{"compound": "Pu2Rh2In", "space_group": "No. 127", "method": "HISS", "density of states within about 0.2 eV of the Fermi level [states/eV per atom]": 0.359, "spin polarisation near the Fermi level [%]": -0.32, "largest spin moment on one atom [μB]": 4.724}
{"compound": "low-cristobalite aluminum phosphate", "method": "DFT-PBEsol", "static permittivity": 3.9, "experiment": "AlPO4 (phase not stated): static permittivity 3 (microwave dielectric ceramic)"}
{"compound": "BaAgI3", "space_group": "No. 12", "system": "(001) surface, 10.2 Å film", "method": "DFT-HSE06", "surface energy [J/m²]": 0.12}
{"compound": "C4H14MoN2S4", "space_group": "No. 2", "method": "r2SCAN+SOC", "r2SCAN gap with the coupling [eV]": 2.24}
{"compound": "Zr3Fe2Co", "space_group": "No. 65", "method": "DFT-r2SCAN", "absorption of a small sphere in water (400 to 700 nm) [μm²/μm³]": 12, "absorption of a small sphere in water (700 to 1350 nm) [μm²/μm³]": 5.9}
{"compound": "interface of β-AlGaO3 with β-Al0.75Ga1.25O3 (substrate: β-AlGaO3(010))", "method": "a dielectric-dependent hybrid+SOC", "remark": "this method failed a lab check: barrier for holes", "hole barrier from the first layer into the second [eV]": -0.0223}
{"compound": "La4As2S9", "space_group": "No. 60", "method": "r2SCAN+rVV10", "electron mass (along b) [m_e]": 1.5, "electron mass (along c) [m_e]": 2.8, "electron mass (along a) [m_e]": 12}
{"compound": "cubic LuPd(100)/B2 HoMg(100) interface", "method": "r2SCAN+rVV10", "work of separation [J/m²]": 3.08, "shortest distance across [Å]": 2.67, "contact potential [eV]": 1.54}
{"compound": "MnRh4Ge2", "space_group": "No. 166", "method": "r2SCAN+SOC", "magnetic anisotropy constant [MJ/m³]": 0.41, "magnetic anisotropy energy [meV per magnetic atom]": 0.26}
{"compound": "Rb3As2", "space_group": "No. 15", "method": "r2SCAN+rVV10", "states at the Fermi level per eV per atom of its element (As 4s)": 0.005, "states at the Fermi level per eV per atom of its element (As 4p)": 1.46}
{"compound": "MgRhAl11", "space_group": "No. 12", "method": "DFT-r2SCAN", "unscreened plasma energy of free electrons [eV]": 5.91, "least unscreened plasma energy over polarisations [eV]": 4.98, "lowest plasmon [eV]": 16.00, "plasmonic quality −ε1/ε2 at 633 nm": 0.84, "sunlight absorbed by an opaque piece [%]": 20, "daylight through a 10 nm film [%]": 11}
{"compound": "CsRb2PuBr6", "space_group": "P21/c", "method": "r2SCAN+U", "field gradient Vzz (Cs) [×10²¹ V/m²]": -4.06, "field gradient's asymmetry (Cs)": 0.69, "quadrupole coupling size (Cs) [MHz]": 0.337, "highest NQR line (Cs) [MHz]": 0.068, "field gradient Vzz (Rb) [×10²¹ V/m²]": 2.47, "field gradient's asymmetry (Rb)": 0.49}
{"compound": "cinnabar-type mercury selenide", "method": "HSE06+D3(BJ)", "calculated smallest direct gap [eV]": 1.335, "experiment": "HgSe (F-43m): band gap 0.0 eV (zero-gap material)"}
{"compound": "La3YO6", "space_group": "No. 148", "method": "DFT-r2SCAN", "static permittivity": 16.0}
{"compound": "gallium antimonide", "system": "Zn–Si complex (Zn_Ga–Si_Sb)", "method": "DFT-r2SCAN", "lowest energy found relative to the nearest pair (charge -2, 5.09 Å apart) [eV]": -0.22}
{"compound": "SrP4", "space_group": "No. 14", "method": "DFT-r2SCAN", "lowest optical phonon at the zone centre (negative if imaginary) [cm⁻¹]": 42.17, "mean lattice thermal conductivity at 300 K [W/(m K)]": 2.469, "mean lattice thermal conductivity at 300 K with a single isotope of each element [W/(m K)]": 2.472}
{"compound": "K2TeO3", "space_group": "P-3", "system": "Nd on Te's site", "method": "r2SCAN with HSE06 band edges", "remark": "further charges may be stable; 4f levels left out", "transition level above valence band (0/-1) [eV]": 3.10, "transition level below conduction band (0/-1) [eV]": 1.65}
{"compound": "Ru(0001) on Bi2O3(−101) (bismite structure)", "method": "r2SCAN+rVV10", "remark": "this method failed a lab check: a work of adhesion's change between two substrates", "work of separation [J/m²]": 1.48, "work of adhesion (at most twice the metal's surface energy) [J/m²]": 1.48, "contact angle [degrees]": 123}
{"compound": "Ba2Ag3Sn5", "space_group": "P-4m2", "method": "DFT-r2SCAN", "nearest neighbours (Ag–Sn) [Å]": 2.77, "nearest neighbours (Ag–Ag) [Å]": 2.81, "nearest neighbours (Sn–Sn) [Å]": 3.01, "nearest neighbours (Ba–Ag) [Å]": 3.62}
{"compound": "Sr3In4Ga2", "space_group": "No. 12", "method": "DFT-r2SCAN", "bulk modulus [GPa]": 39}
{"compound": "La2NiSe", "space_group": "No. 63", "method": "r2SCAN+rVV10", "energy of formation [eV per atom]": -1.19}
{"compound": "SrGa2Si2O8", "space_group": "No. 14", "system": "antisite Ga on the Si sublattice, site 4e at 0.06 0.08 0.74", "method": "r2SCAN with HSE06 band edges", "remark": "further charges may be stable", "transition level above valence band (0/-1) [eV]": 2.13, "transition level below conduction band (0/-1) [eV]": 3.84}
{"compound": "Ba2CaUO6", "space_group": "No. 12", "system": "vanadium dopant on a U site", "method": "r2SCAN with HSE06 band edges", "zero phonon line (electron capture at charge 0) [eV]": 2.86, "relaxation energy (electron capture at charge 0) [eV]": 1.02, "mean phonon energy (electron capture at charge 0) [meV]": 51, "lower bound on the Huang Rhys factor (electron capture at charge 0)": 20.2, "classical barrier to nonradiative capture (electron capture at charge 0) [eV]": 0.83, "emission peak if radiative (electron capture at charge 0) [eV]": 1.84}
{"compound": "Pbam Ru5Si3(010) on Fd-3m Si(110)", "method": "r2SCAN+rVV10", "remark": "this method failed a lab check: work of separation", "work of separation [J/m²]": 4.19}